Calculated properties

We ran r2SCAN on Mn2RhCu (space group Pmm2) and found that its magnetic moment is 0.01 μB per atom. We ran MS-PBEl on Cr₃Co (space group Pm3̄n, cubic) and found that its magnetic moment is 0.56 μB per atom. We ran r2SCAN on SnBrF (space group P21) and found that its magnetic moment is 0.00 μB per atom. We ran PBE on B2 HfRh and found that its magnetic moment is 0.00 μB per atom. When MoIr2Al8 (space group Immm) is calculated with r2SCAN, the magnetic moment is 0.05 μB per atom. In the lab, BiFeO3 (perovskite) shows a saturation moment per atom of 0.01 μB (in a saturating field, 5 K, weak ferromagnetism of canted antiferromagnet, epitaxial film, SQUID magnetometry). When bismuth iron oxide (space group R3m, rhombohedral) is calculated with r2SCAN+U, the magnetic moment is 0.00 μB per atom. When CsNaY3(O2)F9 (space group Ama2) is calculated with r2SCAN+rVV10, the magnetic moment is 0.00 μB per atom. We ran r2SCAN on Y₅Al₂ (space group Ibam, orthorhombic) and found that its magnetic moment is 0.00 μB per atom. When KAg₂(SeO₃)₂ (space group P1̄, triclinic) is calculated with r2SCAN, the magnetic moment is 0.00 μB per atom. We ran PBEsol on Ca₅Ir₂ICl (space group I4/mcm, tetragonal) and found that its magnetic moment is 0.00 μB per atom. When CoNi₄Al₅ (space group P3m1, trigonal) is calculated with MN15-L, the magnetic moment is 0.25 μB per atom. We ran r2SCAN+rVV10 on Pd8GeS (space group P-4) and found that its magnetic moment is 0.00 μB per atom.